First-principles data

1. CsRuAgH6 (Cm): r2SCAN shifted to the HSE06 gap theoretical optical absorption onset relative to Eg 1.01 eV, direct absorption edge (α = 10 μm⁻¹) 3.38 eV, α_dir(589 nm) 0.00 per μm, ideal PCE at 0.5 μm absorber thickness (direct transitions only) 2.1 %
2. TlZnI3 (C2/m): r2SCAN+rVV10 heat of formation -0.91 eV/atom
3. FeIrNbZn (F4̄3m): r²SCAN cohesion energy calculated with SO coupling 4.98 eV/atom
4. B3 aluminum arsenide: r²SCAN mass-specific heat capacity at 300 K 0.432 J/g·K
5. C₇H₅NO₅ (P1̄): r2SCAN+D3(BJ) (remark: doubtful) me* 3.50 m_0
6. Ba₈O₂₄Re₂W₃ (R3̄m): r²SCAN (remark: has imaginary modes) frequency of the most unstable phonon mode -89 1/cm
7. Fe₃Ni (P4/mmm): r²SCAN closest Fe–Fe contact distance 2.47 angstrom, nearest-neighbour bond length d(Fe–Ni) 2.47 angstrom
8. Ho₃NTe₃ (P2₁/c): HSE (remark: 4f levels left out) theoretical Eg 1.73 eV